Computed values

[SevenNet-l3i5 (machine-learned potential)] ferrous telluride (FeTe) (space group I4/m): cell volume V (Z = 8) = 332.0 Å³
[r²SCAN+D3(BJ)] HfSnSe4 (space group C2/m): cell volume V = 309.6 Å³, number of atoms in the cell = 12
[MACE-MPA-0+D3(BJ) (machine-learned potential)] BaRhO6Br (space group P312): cell volume V (Z = 1) = 140.0 Å³
[r²SCAN] pyrochlore sodium metaantimonate: cell volume V (80 atoms) = 1080 Å³